Simulation summary

At the HSE06 with spin–orbit coupling level, positive charge carriers (holes) in Al2SeS2 (I41md) shows a Seebeck coefficient at 600 K (doping 1e+18 per cm³) of 769 μV/K, a Seebeck coefficient at 600 K (doping 1e+19 per cm³) of 571 μV/K, a Seebeck coefficient at 600 K (doping 1e+20 per cm³) of 373 μV/K and a Seebeck coefficient at 600 K (doping 1e+21 per cm³) of 178 μV/K.

At the r2SCAN with spin–orbit coupling level, electrons in Cu2ZnSiSe2S2 (Fmm2) shows a Seebeck coefficient at 600 K (doping 1e+18 per cm³) of -382 μV/K, a Seebeck coefficient at 600 K (doping 1e+19 per cm³) of -198 μV/K and a Seebeck coefficient at 600 K (doping 1e+20 per cm³) of -98 μV/K.

At the r2SCAN with spin–orbit coupling level, positive charge carriers (holes) in BiInS2 (C2/c) (remark: The undoped crystal's own electrons and holes change the coefficient by 10 μV/K or more up to 10²¹ per cm³ at 300 K, up to 10²¹ at 600 K and up to 10²¹ at 900 K, and the second set's often at heavier doping and lower temperature too. Those values, of which some even have their sign reversed, hang on the overlap, and on giving electrons and holes the same relaxation time. r2SCAN can close a real gap. HSE06 gives these bands no gap) shows a Seebeck coefficient at 600 K (doping 1e+18 per cm³) of -3 μV/K, a Seebeck coefficient at 600 K (doping 1e+19 per cm³) of -3 μV/K and a Seebeck coefficient at 600 K (doping 1e+20 per cm³) of -3 μV/K.

At the HSE06 with spin–orbit coupling level, positive charge carriers (holes) in Sr2LaBiO6 (R-3) shows a Seebeck coefficient at 600 K (doping 1e+18 per cm³) of 796 μV/K, a Seebeck coefficient at 600 K (doping 1e+19 per cm³) of 598 μV/K, a Seebeck coefficient at 600 K (doping 1e+20 per cm³) of 400 μV/K and a Seebeck coefficient at 600 K (doping 1e+21 per cm³) of 210 μV/K.

According to r2SCAN with spin–orbit coupling, positive charge carriers (holes) in Ag2SiTe3 (Cc) (remark: The undoped crystal's own electrons and holes change the coefficient by 10 μV/K or more up to 10¹⁸ per cm³ at 600 K and up to 10¹⁹ at 900 K, and the second set's often at heavier doping and lower temperature too. Those values hang on the gap, and on giving electrons and holes the same relaxation time. r2SCAN usually makes a gap too narrow. HSE06 gives these bands a gap of 0.94 eV) has a Seebeck coefficient at 600 K (doping 1e+18 per cm³) of 566 μV/K, a Seebeck coefficient at 600 K (doping 1e+19 per cm³) of 387 μV/K, a Seebeck coefficient at 600 K (doping 1e+20 per cm³) of 214 μV/K and a Seebeck coefficient at 600 K (doping 1e+21 per cm³) of 82 μV/K.

According to HSE06 with spin–orbit coupling, holes in Sr2PN3 (Cmce) has a Seebeck coefficient at 600 K (doping 1e+18 per cm³) of 650 μV/K, a Seebeck coefficient at 600 K (doping 1e+19 per cm³) of 453 μV/K, a Seebeck coefficient at 600 K (doping 1e+20 per cm³) of 263 μV/K and a Seebeck coefficient at 600 K (doping 1e+21 per cm³) of 106 μV/K.

According to HSE06 with spin–orbit coupling, positive charge carriers (holes) in Na2GeO3 (Cmc21) has a Seebeck coefficient at 600 K (doping 1e+18 per cm³) of 824 μV/K, a Seebeck coefficient at 600 K (doping 1e+19 per cm³) of 625 μV/K, a Seebeck coefficient at 600 K (doping 1e+20 per cm³) of 427 μV/K and a Seebeck coefficient at 600 K (doping 1e+21 per cm³) of 229 μV/K.

At the HSE06 with spin–orbit coupling level, positive charge carriers (holes) in In4Te3 (Pnnm) shows a Seebeck coefficient at 600 K (doping 1e+18 per cm³) of 391 μV/K, a Seebeck coefficient at 600 K (doping 1e+19 per cm³) of 237 μV/K, a Seebeck coefficient at 600 K (doping 1e+20 per cm³) of 108 μV/K and a Seebeck coefficient at 600 K (doping 1e+21 per cm³) of 37 μV/K.

According to r2SCAN with spin–orbit coupling, electrons in famatinite Cu3SbS4 (I-42m) (remark: The undoped crystal's own electrons and holes change the coefficient by 10 μV/K or more up to 10²⁰ per cm³ at 300 K, up to 10²¹ at 600 K and up to 10²¹ at 900 K, and the second set's often at heavier doping and lower temperature too. Those values, of which some even have their sign reversed, hang on the overlap, and on giving electrons and holes the same relaxation time. r2SCAN can close a real gap. HSE06 gives these bands a gap of 0.43 eV) has a Seebeck coefficient at 600 K (doping 1e+18 per cm³) of 41 μV/K, a Seebeck coefficient at 600 K (doping 1e+19 per cm³) of 40 μV/K, a Seebeck coefficient at 600 K (doping 1e+20 per cm³) of 28 μV/K and a Seebeck coefficient at 600 K (doping 1e+21 per cm³) of -49 μV/K.

At the HSE06 with spin–orbit coupling level, electrons in Yb4Mg4Fe3H22 (P-43m) shows a Seebeck coefficient at 600 K (doping 1e+18 per cm³) of -678 μV/K, a Seebeck coefficient at 600 K (doping 1e+19 per cm³) of -480 μV/K, a Seebeck coefficient at 600 K (doping 1e+20 per cm³) of -291 μV/K and a Seebeck coefficient at 600 K (doping 1e+21 per cm³) of -131 μV/K.

At the r2SCAN with spin–orbit coupling level, electron carriers in CaAg2SiTe4 (I-42m) shows a Seebeck coefficient at 600 K (doping 1e+18 per cm³) of -611 μV/K, a Seebeck coefficient at 600 K (doping 1e+19 per cm³) of -414 μV/K, a Seebeck coefficient at 600 K (doping 1e+20 per cm³) of -225 μV/K and a Seebeck coefficient at 600 K (doping 1e+21 per cm³) of -87 μV/K.

At the r2SCAN with spin–orbit coupling level, positive charge carriers (holes) in β-Pt2Si (remark: The undoped crystal's own electrons and holes change the coefficient by 10 μV/K or more up to 10²¹ per cm³ at 300 K, up to 10²¹ at 600 K and up to 10²¹ at 900 K, and the second set's often at heavier doping and lower temperature too. Those values hang on the overlap, and on giving electrons and holes the same relaxation time. HSE06 gives these bands no gap) shows a Seebeck coefficient at 600 K (doping 1e+18 per cm³) of 14 μV/K, a Seebeck coefficient at 600 K (doping 1e+19 per cm³) of 14 μV/K, a Seebeck coefficient at 600 K (doping 1e+20 per cm³) of 14 μV/K and a Seebeck coefficient at 600 K (doping 1e+21 per cm³) of 13 μV/K.

At the r2SCAN with spin–orbit coupling level, holes in SrRh2(P2O7)2 (P-1) shows a Seebeck coefficient at 600 K (doping 1e+18 per cm³) of 744 μV/K, a Seebeck coefficient at 600 K (doping 1e+19 per cm³) of 546 μV/K, a Seebeck coefficient at 600 K (doping 1e+20 per cm³) of 348 μV/K and a Seebeck coefficient at 600 K (doping 1e+21 per cm³) of 151 μV/K.

According to HSE06 with spin–orbit coupling, electron carriers in AuIn5S8 (F-43m) has a Seebeck coefficient at 600 K (doping 1e+18 per cm³) of -306 μV/K, a Seebeck coefficient at 600 K (doping 1e+19 per cm³) of -142 μV/K and a Seebeck coefficient at 600 K (doping 1e+20 per cm³) of -44 μV/K.

At the HSE06 with spin–orbit coupling level, electron carriers in TiCoAs (Pnma) shows a Seebeck coefficient at 600 K (doping 1e+18 per cm³) of -16 μV/K, a Seebeck coefficient at 600 K (doping 1e+19 per cm³) of -17 μV/K, a Seebeck coefficient at 600 K (doping 1e+20 per cm³) of -23 μV/K and a Seebeck coefficient at 600 K (doping 1e+21 per cm³) of -46 μV/K.

At the HSE06 with spin–orbit coupling level, positive charge carriers (holes) in cubic perovskite CsMgF3 shows a Seebeck coefficient at 600 K (doping 1e+18 per cm³) of 816 μV/K, a Seebeck coefficient at 600 K (doping 1e+19 per cm³) of 618 μV/K, a Seebeck coefficient at 600 K (doping 1e+20 per cm³) of 421 μV/K and a Seebeck coefficient at 600 K (doping 1e+21 per cm³) of 231 μV/K.

At the r2SCAN with spin–orbit coupling level, electrons in Ba2Y3Si2O8F5 (Pba2) shows a Seebeck coefficient at 600 K (doping 1e+18 per cm³) of -512 μV/K, a Seebeck coefficient at 600 K (doping 1e+19 per cm³) of -316 μV/K and a Seebeck coefficient at 600 K (doping 1e+20 per cm³) of -136 μV/K.

According to HSE06 with spin–orbit coupling, holes in Al4SiO8 (C2/m) (remark: The holes are so heavy that they may hop rather than move in bands, which the calculation assumes) has a Seebeck coefficient at 600 K (doping 1e+18 per cm³) of 771 μV/K, a Seebeck coefficient at 600 K (doping 1e+19 per cm³) of 573 μV/K, a Seebeck coefficient at 600 K (doping 1e+20 per cm³) of 375 μV/K and a Seebeck coefficient at 600 K (doping 1e+21 per cm³) of 177 μV/K.

At the HSE06 with spin–orbit coupling level, holes in PtGe2Te2Se2 (C2/m) shows a Seebeck coefficient at 600 K (doping 1e+18 per cm³) of 231 μV/K, a Seebeck coefficient at 600 K (doping 1e+19 per cm³) of 395 μV/K, a Seebeck coefficient at 600 K (doping 1e+20 per cm³) of 210 μV/K and a Seebeck coefficient at 600 K (doping 1e+21 per cm³) of 60 μV/K.

According to r2SCAN with spin–orbit coupling, positive charge carriers (holes) in BaSi2O5 (C2/c) (remark: The holes are so heavy that they may hop rather than move in bands, which the calculation assumes) has a Seebeck coefficient at 600 K (doping 1e+18 per cm³) of 772 μV/K, a Seebeck coefficient at 600 K (doping 1e+19 per cm³) of 573 μV/K, a Seebeck coefficient at 600 K (doping 1e+20 per cm³) of 376 μV/K and a Seebeck coefficient at 600 K (doping 1e+21 per cm³) of 188 μV/K.

According to HSE06 with spin–orbit coupling, electrons in BaGa4O7 (C2/c) has a Seebeck coefficient at 600 K (doping 1e+18 per cm³) of -459 μV/K, a Seebeck coefficient at 600 K (doping 1e+19 per cm³) of -265 μV/K and a Seebeck coefficient at 600 K (doping 1e+20 per cm³) of -101 μV/K.

According to r2SCAN with spin–orbit coupling, electron carriers in ZrSi2O6 (C2/c) (remark: The electrons are so heavy that they may hop rather than move in bands, which the calculation assumes) has a Seebeck coefficient at 600 K (doping 1e+18 per cm³) of -820 μV/K, a Seebeck coefficient at 600 K (doping 1e+19 per cm³) of -621 μV/K, a Seebeck coefficient at 600 K (doping 1e+20 per cm³) of -423 μV/K and a Seebeck coefficient at 600 K (doping 1e+21 per cm³) of -223 μV/K.

According to HSE06 with spin–orbit coupling, positive charge carriers (holes) in CuSc5S8 (F-43m) has a Seebeck coefficient at 600 K (doping 1e+18 per cm³) of 745 μV/K, a Seebeck coefficient at 600 K (doping 1e+19 per cm³) of 546 μV/K, a Seebeck coefficient at 600 K (doping 1e+20 per cm³) of 349 μV/K and a Seebeck coefficient at 600 K (doping 1e+21 per cm³) of 157 μV/K.

According to HSE06 with spin–orbit coupling, positive charge carriers (holes) in LaMg3As3 (P63/mmc) has a Seebeck coefficient at 600 K (doping 1e+18 per cm³) of 613 μV/K, a Seebeck coefficient at 600 K (doping 1e+19 per cm³) of 415 μV/K, a Seebeck coefficient at 600 K (doping 1e+20 per cm³) of 220 μV/K and a Seebeck coefficient at 600 K (doping 1e+21 per cm³) of 84 μV/K.